r2SCAN with HSE06 band edges run on C49-TiSi2 on a Si(111) substrate (remark: this method failed its lab check) finished: electron Schottky barrier = 0.47 eV, hole Schottky barrier = 0.65 eV
r2SCAN+rVV10 with HSE06 band edges run on P63/mmc RhTe(10-10) on Cmcm Sr2Ta2O7(010) (remark: this method failed a lab check: a barrier's change between two metals on one substrate) finished: electron Schottky barrier = 1.77 eV, hole Schottky barrier = 2.58 eV
r2SCAN+rVV10 with HSE06 band edges run on Ru(0001)/Si3N4(0001) (α-silicon nitride structure) finished: electron Schottky barrier = 3.69 eV
HSE run on substitutional Sb on the Si site at the ZrSi2(010)/Si(001) interface, 1.69 × 10¹⁴ atoms per square centimeter (remark: an idealized interface; the same calculation in r2SCAN failed its lab check) finished: n-type Schottky barrier height = 0.34 eV, hole barrier height = 0.81 eV